DFT results

| formula | symmetry | system | theory | remark | result |
|---|---|---|---|---|---|
| Na2LiTlI4 | #65 | ε_biax = +0.5% in the (010) plane | DFT-PBEsol | - | elastic strain energy 0.180 meV per atom; average in-plane normal stress (+ tensile, − compressive) 0.203 GPa |
| HgZn2O3 | #43 | - | GW (G0W0 from HSE06) | - | quasiparticle weight at the valence band maximum 0.74; CBM quasiparticle weight Z 0.80 |
| MgAl2GeN4 | I-42m | temperature: 300, mass of: Al, mass: 69.7 | Boltzmann equation in r²SCAN, with Al's mass set to 69.7 | - | Tr(κ_ph)/3 at T = 300 K from the phonon Boltzmann equation at the r2SCAN level, with one atomic species assigned a different mass 100.51 W/(m K); largest principal value of the r2SCAN BTE lattice thermal conductivity tensor at 300 K with the mass of one element artificially altered 100.71 W/(m K); minimum over directions of the lattice thermal conductivity κ_l at 300 K from r2SCAN Boltzmann transport with mass substitution on one element 100.11 W/(m K); r2SCAN-BTE phonon thermal conductivity anisotropy factor (highest/lowest direction) at 300 K after changing the atomic mass of one element 1.01; isotopically pure average lattice thermal conductivity at 300 K (r2SCAN, BTE, one element's mass changed) 106.84 W/(m K); r²SCAN BTE mode-averaged phonon linewidth normalized by frequency at 300 K with mass substitution on one element 0.34 % |
| KTlS4 | #1 | - | r²SCAN+rVV10 shifted to the HSE06 gap | - | RI (long-wavelength limit) 2.57; high-frequency dielectric constant 6.61; refractive index n (λ = 589 nm) 2.69; long-wavelength Δn 0.508; optical birefringence at 589 nm 0.754; direct absorption onset at α = 1 μm⁻¹ 1.26 eV |
| Sr2As | #139 | - | r²SCAN+rVV10 | - | formation energy -1.1 eV per atom |
| γ-titanium monohydride | #131 | - | DFT (r2SCAN) | - | Ti-projected ⟨ω_ph⟩ 212 1/cm; H-projected ⟨ω_ph⟩ 1332 1/cm |
| MgZr(PO4)2·4H2O | P-1 | - | DFT (r2SCAN) | - | elastic stiffness C44 21.9 GPa; elastic stiffness C55 31.3 GPa; elastic stiffness C66 35.1 GPa; elastic stiffness C14 4.7 GPa; elastic stiffness C15 -1.6 GPa; elastic stiffness C16 1.4 GPa |
| Ti2VSSe5 | P3m1 | +1.5% shear strain between [11-20] and [1-100] | r²SCAN+D3(BJ) | - | D(E) averaged from about 0.2 eV below to about 0.2 eV above E_F 0.312 states/eV per atom; spin polarization P close to the Fermi level 41.07 %; largest local magnetic moment (spin contribution) 1.369 Bohr magnetons |
| Tl2Cr2O7 | P-1 | - | hybrid DFT (HSE06) | - | high-frequency dielectric constant 3.96; refractive index n 1.99; optical birefringence 0.149; optical reflectivity at photon energies below E_g 0.110; clamped-ion polarisability 21.9 Å³ per formula unit |
| Rb2TeBr4F2 | C2/m | - | r²SCAN+rVV10 | - | effective mass of electrons along the crystallographic b axis 0.31 m0; electron mass parallel to the a-axis 2.5 m0 |
| CdSnSbAs | #24 | - | r²SCAN+SOC | The undoped crystal's own electrons and holes change the coefficient by 10 μV/K or more up to 10¹⁹ per cm³ at 300 K, up to 10¹⁹ at 600 K and up to 10²⁰ at 900 K, and the second set's often at heavier doping and lower temperature too. Those values, of which some even have their sign reversed, hang on the gap, and on giving electrons and holes the same relaxation time. r2SCAN usually makes a gap too narrow. HSE06 gives these bands a gap of 0.01 eV | ratio of electrical conductivity to relaxation time at 300 K without doping 0.51 ×10¹⁸ per Ω m s; ratio of electrical conductivity to relaxation time at 600 K without doping 1.4 ×10¹⁸ per Ω m s; ratio of electrical conductivity to relaxation time at 900 K without doping 3.0 ×10¹⁸ per Ω m s |
| CaZnF4(001) (I41/a) grown on CdP2(100) (Pna21) | - | - | r²SCAN+rVV10 | - | work of separation W_sep 0.486 J m-2; shortest nearest-neighbor distance across the interface 2.64 angstrom; interface dipole -0.486 eV |
| Ti4Ta2Nb2W | #2 | - | DFT (r2SCAN) | - | reflectivity (450 nm) 49 %; reflectivity (550 nm) 47 %; reflectivity (633 nm) 55 %; reflectivity (650 nm) 58 % |
| MoZn6 | #225 | - | DFT (r2SCAN) | - | partial DOS of Mo 4d states at E_F per eV and Mo atom 1.83; partial DOS of Zn 3d states at E_F per eV and Zn atom 0.015 |
| Y2Pd | #62 | - | DFT (r2SCAN) | - | Im ε_inter at ħω = 0.5 eV 63; Im ε_inter at ħω = 0.75 eV 34; Im ε_inter at ħω = 1 eV 19; Im ε_inter at ħω = 1.25 eV 18; Im ε_inter at ħω = 1.5 eV 20; Im ε_inter at ħω = 2 eV 16 |
| Y2Pd3CuSi4 | #115 | - | DFT (r2SCAN) | - | plasma energy ħω_p 5.35 eV; r.m.s. Fermi speed 7.65 ×10⁵ m/s; ρ_0 × λ 13.3 ×10⁻¹⁶ Ω m²; ω_p,min 4.46 eV; largest principal value of ω_p 5.75 eV; ρ × λ (best axis) 11.4 ×10⁻¹⁶ Ω m² |
| Y3Si5 | #43 | - | DFT (r2SCAN) | - | Bader partial charge averaged over Y sites 1.60 e; Bader partial charge averaged over Si sites -0.96 e |
| vacancy-ordered double perovskite cesium hafnium iodide | - | - | r²SCAN+rVV10 | - | square root of the per-axis mean-square displacement (MSD) of Cs at 298 K 0.196 angstrom; square root of the per-axis mean-square displacement (MSD) of Hf at 298 K 0.141 angstrom; square root of the per-axis mean-square displacement (MSD) of I at 298 K 0.176 angstrom |
| CdHgVO4 | #8 | - | PET-OMat-S (machine-learned potential) | without LO-TO splitting | ω_max(Γ) 800 1/cm |
| Pd(111) on Sr-ended SrZrO3(101) (orthorhombic perovskite structure) | - | - | r²SCAN+rVV10 | this method failed a lab check: a work of adhesion's change between two substrates | work of separation W_sep 1.13 J m-2; interfacial work of adhesion (bounded above by 2γ of the metal) 1.13 J m-2; contact angle (CA) 114 deg |
| TaN(11-20) (P-6m2) grown on MgSiN2(010) (Pna21) | - | - | r²SCAN+rVV10 | - | shortest nearest-neighbor distance across the interface 1.99 angstrom; interface dipole 0.16 eV |
| Li6Ag3Sn | P4/mmm | - | DFT (r2SCAN) | - | calculated electronic band gap 0.0 eV |
| YCuIn | #194 | - | hybrid DFT (HSE06) | - | softest optical mode frequency at q = 0 (negative if unstable) 41.87 1/cm |
| HoMoO4F | #14 | temperature: 600 K | DFT (r2SCAN) | - | κ_lat 1.5 W/(m K); κ_lat without phonon-isotope scattering 1.6 W/(m K); lattice thermal conductivity at a crystallite size of 100 nm 1.4 W/(m K); lattice thermal diffusivity 0.56 mm²/s; isochoric heat capacity Cv 2.76 MJ/(m³ K); heat-capacity-weighted mean anharmonic linewidth relative to frequency (%) 6.4 |